Calculated properties

HSE gives a ScInW2O8(01-12) slab [P-3m1, no. 164] (O termination above O, from the bulk band edges) a CBM depth below vacuum of 3.15 eV.

r²SCAN predicts that amorphous W0.73Si0.27 alloy (remark: a learned potential made the glass) has a density of 15.408 g/cm³, a ⟨CN⟩ of 12.343, a mean nearest-neighbour bond distance of 2.800 Å and a formation energy E_f of 0.167 eV/atom.